First-principles data

r2SCAN predicts that the europium iridium germanide EuIrGe2 (Cmcm, orthorhombic) has an electron occupation of the 5d subshell per europium atom of 1.7, a DOS-weighted average of E − EF over occupied Eu 5d states of -3.33 eV, an electron occupation of the 4f subshell per europium atom of 6.8, a DOS-weighted average of E − EF over occupied Eu 4f states of -0.36 eV, an electron occupation of the 5d subshell per iridium atom of 8.1 and a DOS-weighted average of E − EF over occupied Ir 5d states of -2.97 eV. r2SCAN gives the Mg-Co-Ni-Sn compound MgCoNiSn (F-43m, cubic) an electron occupation of the 5p subshell per tin atom of 3.6 and a DOS-weighted average of E − EF over occupied Sn 5p states of -3.93 eV. r2SCAN+U gives the bismuth copper vanadium oxide Bi2CuVO7 (P-1, triclinic) an electron occupation of the 6s subshell per bismuth atom of 1.8, a normalized first moment of the occupied Bi 6s projected density of states about the VBM of -8.06 eV, an electron occupation of the 6p subshell per bismuth atom of 1.2, a normalized first moment of the occupied Bi 6p projected density of states about the VBM of -3.84 eV, an electron occupation of the 3d subshell per copper atom of 9.1 and a normalized first moment of the occupied Cu 3d projected density of states about the VBM of -4.12 eV. r2SCAN+rVV10 predicts that YInGeS4 (P21) has an electron occupation of the 4d subshell per yttrium atom of 1.7, an electron occupation of the 5s subshell per indium atom of 1.9, a normalized first moment of the occupied In 5s projected density of states about the VBM of -2.63 eV, an electron occupation of the 5p subshell per indium atom of 0.9, an electron occupation of the 4s subshell per germanium atom of 1.2 and a normalized first moment of the occupied Ge 4s projected density of states about the VBM of -10.55 eV. r2SCAN predicts that LaCuAl3 (I-4m2) has an electron occupation of the 3p subshell per aluminum atom of 2.3 and a DOS-weighted average of E − EF over occupied Al 3p states of -2.83 eV. r2SCAN gives Ca2ZnSi2O7 (P-421m, tetragonal) an electron occupation of the 3d subshell per zinc atom of 9.9, a normalized first moment of the occupied Zn 3d projected density of states about the VBM of -3.46 eV, an electron occupation of the 3p subshell per silicon atom of 0.9, a normalized first moment of the occupied Si 3p projected density of states about the VBM of -3.97 eV, an electron occupation of the 2p subshell per oxygen atom of 5.3 and a normalized first moment of the occupied O 2p projected density of states about the VBM of -2.44 eV. r2SCAN predicts that the calcium nickel zinc germanide CaNiZnGe2 (I-4m2, tetragonal) has an electron occupation of the 4p subshell per germanium atom of 3.6 and a DOS-weighted average of E − EF over occupied Ge 4p states of -3.17 eV. r2SCAN predicts that the sodium actinium neptunium oxide Na2AcNpO6 (P21/c, monoclinic) has an electron occupation of the 6d subshell per actinium atom of 1.0, a normalized first moment of the occupied Ac 6d projected density of states about the VBM of -2.35 eV, an electron occupation of the 5f subshell per actinium atom of 0.5, a normalized first moment of the occupied Ac 5f projected density of states about the VBM of -1.70 eV, an electron occupation of the 6d subshell per neptunium atom of 1.8 and a normalized first moment of the occupied Np 6d projected density of states about the VBM of -3.07 eV. r2SCAN+rVV10 predicts that CsHg2InI4 (P1) has an electron occupation of the 5p subshell per indium atom of 1.7, an electron occupation of the 5p subshell per iodine atom of 5.3 and a normalized first moment of the occupied I 5p projected density of states about the VBM of -1.60 eV. r2SCAN+rVV10 gives Sn3As (Pmm2) an electron occupation of the 4p subshell per arsenic atom of 3.6 and a DOS-weighted average of E − EF over occupied As 4p states of -2.74 eV. r2SCAN predicts that the strontium silver gallium germanide Sr2AgGa3Ge4 (P-4m2, tetragonal) has an electron occupation of the 4s subshell per germanium atom of 1.4, a DOS-weighted average of E − EF over occupied Ge 4s states of -8.55 eV, an electron occupation of the 4p subshell per germanium atom of 3.0 and a DOS-weighted average of E − EF over occupied Ge 4p states of -3.22 eV. r2SCAN gives the chromium manganese gallium nitride Cr2Mn4Ga3N3 (C2/c, monoclinic) an electron occupation of the 3d subshell per chromium atom of 4.8, a DOS-weighted average of E − EF over occupied Cr 3d states of -2.63 eV, an electron occupation of the 3d subshell per manganese atom of 5.5, a DOS-weighted average of E − EF over occupied Mn 3d states of -3.18 eV, an electron occupation of the 4s subshell per gallium atom of 1.2 and a DOS-weighted average of E − EF over occupied Ga 4s states of -6.79 eV. r2SCAN predicts that Nb2AuN (Cmcm) has an electron occupation of the 4d subshell per niobium atom of 3.9, a DOS-weighted average of E − EF over occupied Nb 4d states of -3.10 eV, an electron occupation of the 5d subshell per gold atom of 9.5, a DOS-weighted average of E − EF over occupied Au 5d states of -5.16 eV, an electron occupation of the 2p subshell per nitrogen atom of 4.0 and a DOS-weighted average of E − EF over occupied N 2p states of -6.38 eV. r2SCAN predicts that the Sc-Pt-Sn compound ScPt9Sn2 (P4/mmm, tetragonal) has an electron occupation of the 3d subshell per scandium atom of 1.8, a DOS-weighted average of E − EF over occupied Sc 3d states of -3.18 eV, an electron occupation of the 5d subshell per platinum atom of 9.0, a DOS-weighted average of E − EF over occupied Pt 5d states of -3.40 eV, an electron occupation of the 5s subshell per tin atom of 1.4 and a DOS-weighted average of E − EF over occupied Sn 5s states of -8.09 eV. r2SCAN predicts that the Mg-Ga-Sn compound Mg6GaSn (Amm2, orthorhombic) has an electron occupation of the 4s subshell per gallium atom of 1.7, a DOS-weighted average of E − EF over occupied Ga 4s states of -5.75 eV, an electron occupation of the 4p subshell per gallium atom of 3.1, a DOS-weighted average of E − EF over occupied Ga 4p states of -2.78 eV, an electron occupation of the 5s subshell per tin atom of 1.8 and a DOS-weighted average of E − EF over occupied Sn 5s states of -7.41 eV. r2SCAN predicts that the Ti-Pd-Ag compound Ti4Pd5Ag (P4/mmm, tetragonal) has an electron occupation of the 3d subshell per titanium atom of 2.8, a DOS-weighted average of E − EF over occupied Ti 3d states of -1.87 eV, an electron occupation of the 4d subshell per palladium atom of 9.2, a DOS-weighted average of E − EF over occupied Pd 4d states of -3.62 eV, an electron occupation of the 4d subshell per silver atom of 9.9 and a DOS-weighted average of E − EF over occupied Ag 4d states of -4.53 eV. r2SCAN+rVV10 predicts that BaCaHgCl6 (P-31c) has an electron occupation of the 5p subshell per barium atom of 6.0, a normalized first moment of the occupied Ba 5p projected density of states about the VBM of -10.72 eV, an electron occupation of the 5d subshell per mercury atom of 10, a normalized first moment of the occupied Hg 5d projected density of states about the VBM of -4.84 eV, an electron occupation of the 3p subshell per chlorine atom of 5.7 and a normalized first moment of the occupied Cl 3p projected density of states about the VBM of -1.27 eV. r2SCAN gives the La-Mg-Fe-Rh compound La2Mg4FeRh (Amm2, orthorhombic) an electron occupation of the 4d subshell per rhodium atom of 8.7 and a DOS-weighted average of E − EF over occupied Rh 4d states of -2.31 eV. r2SCAN gives Y3Rh4B4C3 (I4/mmm) an electron occupation of the 4d subshell per yttrium atom of 1.7, a DOS-weighted average of E − EF over occupied Y 4d states of -2.91 eV, an electron occupation of the 4d subshell per rhodium atom of 8.2, a DOS-weighted average of E − EF over occupied Rh 4d states of -2.66 eV, an electron occupation of the 2p subshell per boron atom of 2.4 and a DOS-weighted average of E − EF over occupied B 2p states of -4.48 eV. r2SCAN predicts that the Ag-Zn-Ga compound AgZn7Ga4 (P-3m1, trigonal) has an electron occupation of the 4p subshell per gallium atom of 2.6 and a DOS-weighted average of E − EF over occupied Ga 4p states of -4.33 eV. r2SCAN gives the sodium chromium rhodium sulfide Na4CrRh3S8 (R-3m, rhombohedral) an electron occupation of the 3d subshell per chromium atom of 4.7, a normalized first moment of the occupied Cr 3d projected density of states about the VBM of -2.09 eV, an electron occupation of the 4d subshell per rhodium atom of 7.8, a normalized first moment of the occupied Rh 4d projected density of states about the VBM of -2.31 eV, an electron occupation of the 3p subshell per sulfur atom of 4.7 and a normalized first moment of the occupied S 3p projected density of states about the VBM of -3.12 eV. r2SCAN+rVV10 predicts that Sr5Bi2OS (P4/mmm, tetragonal) has an electron occupation of the 3p subshell per sulfur atom of 5.4 and a normalized first moment of the occupied S 3p projected density of states about the VBM of -2.65 eV. r2SCAN gives MgRhIr2 (Imm2) an electron occupation of the 4d subshell per rhodium atom of 8.4, a DOS-weighted average of E − EF over occupied Rh 4d states of -3.03 eV, an electron occupation of the 5d subshell per iridium atom of 8.0 and a DOS-weighted average of E − EF over occupied Ir 5d states of -3.37 eV. r2SCAN predicts that the Sc-Ni-Ir-Al compound Sc3Ni2IrAl3 (P-62m, hexagonal) has an electron occupation of the 3p subshell per aluminum atom of 2.4 and a DOS-weighted average of E − EF over occupied Al 3p states of -3.15 eV. r2SCAN+rVV10 predicts that Sr5YTe6 (C2/m) has an electron occupation of the 4d subshell per yttrium atom of 2.0, an electron occupation of the 5s subshell per tellurium atom of 1.8, a DOS-weighted average of E − EF over occupied Te 5s states of -12.24 eV, an electron occupation of the 5p subshell per tellurium atom of 5.2 and a DOS-weighted average of E − EF over occupied Te 5p states of -3.83 eV. r2SCAN predicts that the titanium ruthenium arsenide Ti2Ru3As2 (R3m, rhombohedral) has an electron occupation of the 3d subshell per titanium atom of 2.8, a normalized first moment of the occupied Ti 3d projected density of states about the VBM of -2.51 eV, an electron occupation of the 4d subshell per ruthenium atom of 7.4, a normalized first moment of the occupied Ru 4d projected density of states about the VBM of -2.91 eV, an electron occupation of the 4s subshell per arsenic atom of 1.5 and a normalized first moment of the occupied As 4s projected density of states about the VBM of -12.58 eV. r2SCAN predicts that the potassium copper cobalt selenide KCuCoSe3 (P21/m, monoclinic) has an electron occupation of the 3p subshell per potassium atom of 6.0, a DOS-weighted average of E − EF over occupied K 3p states of -14.38 eV, an electron occupation of the 3d subshell per copper atom of 9.6, a DOS-weighted average of E − EF over occupied Cu 3d states of -2.64 eV, an electron occupation of the 3d subshell per cobalt atom of 7.7 and a DOS-weighted average of E − EF over occupied Co 3d states of -1.64 eV. r2SCAN+rVV10 gives KCuTeSe3 (P21/m, monoclinic) an electron occupation of the 3p subshell per potassium atom of 6.0, a DOS-weighted average of E − EF over occupied K 3p states of -14.61 eV, an electron occupation of the 3d subshell per copper atom of 9.8, a DOS-weighted average of E − EF over occupied Cu 3d states of -2.22 eV, an electron occupation of the 5s subshell per tellurium atom of 2.0 and a DOS-weighted average of E − EF over occupied Te 5s states of -12.20 eV. r2SCAN gives ordered LaMg0.5Zn2.5 (Cmcm, orthorhombic) an electron occupation of the 5d subshell per lanthanum atom of 2.9, a DOS-weighted average of E − EF over occupied La 5d states of -1.59 eV, an electron occupation of the 4f subshell per lanthanum atom of 0.1, a DOS-weighted average of E − EF over occupied La 4f states of -1.10 eV, an electron occupation of the 3d subshell per zinc atom of 10 and a DOS-weighted average of E − EF over occupied Zn 3d states of -7.22 eV. r2SCAN predicts that Mg2Pt5Ge (Pbam) has an electron occupation of the 5d subshell per platinum atom of 9.2, a DOS-weighted average of E − EF over occupied Pt 5d states of -3.54 eV, an electron occupation of the 4s subshell per germanium atom of 1.4, a DOS-weighted average of E − EF over occupied Ge 4s states of -10.01 eV, an electron occupation of the 4p subshell per germanium atom of 3.0 and a DOS-weighted average of E − EF over occupied Ge 4p states of -4.90 eV. r2SCAN gives the copper silicide Cu3Si (P63/mmc, hexagonal) an electron occupation of the 3d subshell per copper atom of 9.7, a DOS-weighted average of E − EF over occupied Cu 3d states of -3.68 eV, an electron occupation of the 3p subshell per silicon atom of 3.5 and a DOS-weighted average of E − EF over occupied Si 3p states of -4.51 eV. r2SCAN predicts that SiO2 (Imma, orthorhombic) has an electron occupation of the 3p subshell per silicon atom of 0.9, a normalized first moment of the occupied Si 3p projected density of states about the VBM of -4.78 eV, an electron occupation of the 2p subshell per oxygen atom of 5.2 and a normalized first moment of the occupied O 2p projected density of states about the VBM of -2.89 eV.